{"formula": "KUSe3S", "sg": "P2_1/m, #11", "xc": "r2SCAN+rVV10", "unit-cell volume (Z = 2) [Å³]": 324.8}
{"formula": "Mg2Ag2Au3", "sg": "C2/m, #12", "xc": "r²SCAN", "cell volume [Å³]": 244.6, "number of formula units Z": 2}
{"formula": "SiTi3N2", "sg": "Amm2, #38", "xc": "r²SCAN", "unit cell volume (Z = 2) [Å³]": 163.7, "volume per atom [Å³]": 13.64}
{"formula": "NaSnF", "sg": "P4/mmm", "xc": "r2SCAN+rVV10", "volume of the conventional unit cell (3 atoms) [Å³]": 58.98}
{"formula": "BaZrPt2", "sg": "Pmmn, #59", "xc": "r2SCAN+rVV10", "cell volume (Z = 2) [Å³]": 192.6}
{"formula": "CuAu-ordered Ga2SbAs", "sg": "P-4m2, #115", "xc": "r²SCAN", "unit cell volume (4 atoms) [Å³]": 102.9, "volume per atom [Å³]": 25.73}
{"formula": "Ba4Sm4Zn4Mn2Fe2O21", "sg": "P-4m2, #115", "xc": "r2SCANh", "volume of the unit cell (37 atoms) [Å³]": 468.1, "volume per atom [Å³]": 12.65}
{"formula": "Ag2Al2Te3Se", "sg": "C2, #5", "xc": "r2SCAN+rVV10", "unit cell volume (16 atoms) [Å³]": 458.6}
{"formula": "K3Cu5Te4", "sg": "P-3m1", "xc": "HSE06+D3", "volume of the conventional unit cell (Z = 2) [Å³]": 629.3}
{"formula": "SrAuZn", "sg": "Pnma, #62", "xc": "HSE", "conventional cell volume (Z = 4) [Å³]": 292.5}
{"formula": "Pb2SeTe", "sg": "P4/nmm, #129", "xc": "HISS", "volume of the conventional unit cell [Å³]": 254.2, "number of atoms in the cell": 8, "volume per atom [Å³]": 31.78}
{"formula": "cobalt monocarbide", "sg": "F-43m, #216", "xc": "r2SCAN+rVV10", "volume of the conventional unit cell [Å³]": 75.36, "number of formula units Z": 4}
{"formula": "BaAs4O6Te", "sg": "P6/mmm, #191", "xc": "vdW-DF3-opt2", "unit cell volume (12 atoms) [Å³]": 203.8}
{"formula": "Ta2WCo9", "sg": "R3m, #160", "xc": "MACE-MPA-0 (machine-learned potential)", "unit-cell volume (hexagonal axes, 36 atoms) [Å³]": 431.8}
{"formula": "Hf9N10", "sg": "C2/m, #12", "xc": "r²SCAN", "unit cell volume [Å³]": 457.1, "number of atoms in the cell": 38}
{"formula": "W2SSe3", "sg": "C2/m, #12", "xc": "r2SCAN+D3(BJ)", "unit cell volume [Å³]": 477.6, "number of formula units Z": 4}
{"formula": "BaScAgSe3", "sg": "Cmcm, #63", "xc": "HSE", "unit cell volume (24 atoms) [Å³]": 612.6, "volume per atom [Å³]": 25.53}
{"formula": "KCa6Bi2SeCl5", "sg": "I4mm, #107", "xc": "r²SCAN", "unit cell volume (30 atoms) [Å³]": 908.1}
{"formula": "In2Ga3AlSb6", "sg": "Pm, #6", "xc": "DFT-LDA", "unit cell volume (Z = 1) [Å³]": 358.9}
{"formula": "VTaC2", "sg": "P-6", "xc": "GGA-PBEsol", "unit cell volume (Z = 3) [Å³]": 133.0, "volume per atom [Å³]": 11.08}
{"formula": "Li6Nb2O7", "sg": "P-1, #2", "xc": "r²SCAN", "unit-cell volume (Z = 1) [Å³]": 147.4}
{"formula": "CaPdNiP2", "sg": "I-4m2, #119", "xc": "SG4", "cell volume V [Å³]": 150.7, "number of formula units Z": 2}
{"formula": "Sc2GaN3", "sg": "I4/mmm, #139", "xc": "PET-OMAD-S+D3(BJ) (machine-learned potential)", "volume of the conventional unit cell (12 atoms) [Å³]": 124.9, "volume per atom [Å³]": 10.41}
{"formula": "Hf5MoC6", "sg": "C2/m, #12", "xc": "r²SCAN", "unit cell volume (24 atoms) [Å³]": 288.1}
{"formula": "KTl2CrO3", "sg": "Pnma, #62", "xc": "PBE+U", "unit cell volume (28 atoms) [Å³]": 564.2, "volume per atom [Å³]": 20.15}
{"formula": "CdSnSb2", "sg": "R3m, #160", "xc": "DFT-LDA", "conventional cell volume (hexagonal axes) [Å³]": 400.9, "number of atoms in the cell": 12}
{"formula": "L12 TaRh3", "xc": "GGA-PBE", "conventional cell volume [Å³]": 58.94, "number of atoms in the cell": 4}
{"formula": "Na2Pt3Te4", "sg": "Fmmm", "xc": "GGA-PBEsol", "unit cell volume [Å³]": 925.0, "number of formula units Z": 4}
{"formula": "cubic chromium nitride", "xc": "revTPSS", "unit cell volume [Å³]": 69.52, "number of atoms in the cell": 8, "volume per atom [Å³]": 8.690}
{"formula": "Ba4NbV6O16", "sg": "I-43m", "xc": "PBE+U", "volume of the conventional unit cell (Z = 2) [Å³]": 1097}
{"formula": "Ni7Ge2Si", "sg": "I4/mmm, #139", "xc": "r²SCAN", "unit cell volume (Z = 2) [Å³]": 240.8, "volume per atom [Å³]": 12.04}
{"formula": "Bi5Se8", "sg": "F-43m, #216", "xc": "GGA-PBEsol", "unit-cell volume [Å³]": 1705, "number of formula units Z": 4, "volume per atom [Å³]": 32.79}